First-principles data

At the r²SCAN level, tetragonal AlGaPd₂Sr [P4/nmm] shows a unit cell volume (10 atoms) of 199.4 Å³. At the r²SCAN level, Heusler SnCuRh₂ shows a unit cell volume (16 atoms) of 233.0 Å³.